Simulation summary

Task: estimate the r²SCAN+U result for IrFeBa$_{2}$O$_{6}$ in #164.
Answer: normalized volume derivative of the magnetic moment, (V/M)(dM/dV) 0.11 and bulk modulus −V(∂P/∂V) 142 GPa

Task: estimate the r2SCAN result for IrKCs$_{2}$O$_{6}$ in #225.
Answer: lattice vibrational free energy at 50 K 53 meV atom⁻¹, lattice vibrational free energy at 100 K 48 meV atom⁻¹, lattice vibrational free energy at 200 K 30 meV atom⁻¹, lattice vibrational free energy at 298 K 4 meV atom⁻¹, lattice vibrational free energy at 600 K -116 meV atom⁻¹ and lattice vibrational free energy at 1000 K -331 meV atom⁻¹